r²SCAN run on V3Mn2Fe (Cmmm) finished: cell volume = 319.2 Å³, number of formula units Z = 4, volume per atom = 13.30 Å³
r²SCAN+D3(BJ) run on As₄O₂Se₃S (Cm) finished: cell volume (Z = 2) = 406.9 Å³
r²SCAN+rVV10 run on tin(IV) sulfate (Sn(SO₄)₂) (P-3) finished: cell volume = 138.5 Å³, number of formula units Z = 1
r²SCAN+D3(BJ) run on MgBi₂Te₄ (R-3m) finished: cell volume (hexagonal axes) = 681.7 Å³, number of atoms in the cell = 21
HSE06+D3 run on HgZnAsI (Pmma) finished: cell volume (16 atoms) = 465.0 Å³, volume per atom = 29.06 Å³
PBEsol run on TiTaNiAu (P4mm) finished: cell volume (4 atoms) = 60.57 Å³, volume per atom = 15.14 Å³
LDA run on Ta₈Si (I4/mmm) finished: cell volume (Z = 2) = 303.3 Å³
MS2 run on rock salt lanthanum phosphide finished: cell volume (8 atoms) = 219.7 Å³
r²SCAN run on Ra₂LuPaO₆ (Fm-3m) finished: cell volume = 679.2 Å³, number of formula units Z = 4
r²SCAN run on CsHg₂TlTe₂Se₂ (C2) finished: cell volume = 627.9 Å³, number of formula units Z = 2
PBEsol run on NaLiTa₂O₆ (P4/mmm) finished: cell volume = 122.4 Å³, number of formula units Z = 1
MS-B86bl run on Zr₂NbVN₄ (P3m1) finished: cell volume (8 atoms) = 86.86 Å³, volume per atom = 10.86 Å³